{"formula": "melt-quenched amorphous PbO-Bi2O3-Al2O3-SiO2 (18.3 mol% Bi2O3, 17.8 mol% SiO2 and 9.1 mol% Al2O3, balance PbO)", "xc": "r2SCAN+rVV10", "remark": "a learned potential made the glass", "density [g/cm³]": 7.22}